Calculated properties

DFT (PBE) run on D022 vanadium trialuminide finished: volume = 14.7 Å³ per atom
DFT (PBE) run on IrPt (P-6m2) finished: density of states within about 0.2 eV of the Fermi level = 1.675 states/eV per atom, mean Fermi velocity = 3.380 10⁵ m/s